- amorphous 66.7In2O3-33.3ZnO (mol%): r2SCAN+rVV10 (remark: a learned potential made the glass; this method failed its lab check; its conductivities tend to be low) Allen-Feldman thermal conductivity at 100 K 0.462 W m-1 K-1, Allen-Feldman thermal conductivity at 150 K 0.607 W m-1 K-1, Allen-Feldman thermal conductivity at 200 K 0.706 W m-1 K-1, Allen-Feldman thermal conductivity at 250 K 0.772 W m-1 K-1, Allen-Feldman thermal conductivity at 400 K 0.871 W m-1 K-1, Allen-Feldman thermal conductivity at 500 K 0.899 W m-1 K-1
- BaPd in P6_3/mmc: r2SCAN meta-GGA bare plasma frequency ω_pl 1.95 eV, square root of the mean-square Fermi velocity 4.43 ×10⁵ m/s, interconnect figure of merit ρλ 61.9 ×10⁻¹⁶ Ω m², smallest principal plasma frequency 1.73 eV, ħω_p (max) 2.05 eV, ρλ product along the best axis 54.3 ×10⁻¹⁶ Ω m²
- In2Ga2PSb3 in P4mm: DFT (PBEsol) (remark: doubtful: the cells may differ in a second way, such as a distortion that only some of them made, so their differences needn't come from the stated change) V/N 24.8 A^3/atom
- Ti3ZnN in Pm-3m: r2SCAN meta-GGA NN Ti–N separation 2.04 Å, NN Ti–Zn separation 2.89 Å
- LiPd2In in I4/mmm: r2SCAN meta-GGA ε″ (interband, 0.5 eV) 27, ε″ (interband, 0.75 eV) 33, ε″ (interband, 1 eV) 23, ε″ (interband, 1.25 eV) 17, ε″ (interband, 1.5 eV) 13, ε″ (interband, 2 eV) 9.8
- TiVMn2 in Fm-3m: r2SCAN meta-GGA ε″ (interband, 0.5 eV) 36, ε″ (interband, 0.75 eV) 45, ε″ (interband, 1 eV) 45, ε″ (interband, 1.25 eV) 34, ε″ (interband, 1.5 eV) 28, ε″ (interband, 2 eV) 20
- HfPd9Al2 in P4/mmm: r2SCAN meta-GGA Bader volume averaged over Hf sites 12.2 Å³, Bader volume averaged over Pd sites 16.9 Å³, Bader volume averaged over Al sites 7.7 Å³
- ScHfZnAl in P4mm: r2SCAN meta-GGA G 44.7 GPa, elastic modulus (E) 117 GPa, Poisson's ratio ν 0.31, theoretical density 7.14 g/cm^3, incompressibility K 101 GPa, A_U 5.9
- ZnBe2Te3 in Cc: r2SCAN meta-GGA heat of formation -0.49 eV per atom
- TiIrBi in F-43m: DFT-LDA lowest ω_opt(Γ) (< 0 if imaginary) 168.9 cm⁻¹
- C6H8Cu2I2N2 in P-1: HSE06 hybrid DFT calculated E_g 2.97 eV
- tetragonal CuInSe2 (101)/tetragonal ZnSnAs2 (101) heterojunction, lattice match 2: r2SCAN+rVV10 with HSE06 band edges (remark: this method missed its lab check) VBO (CuInSe2 relative to ZnSnAs2) -0.43 eV, CBO (CuInSe2 relative to ZnSnAs2) -0.33 eV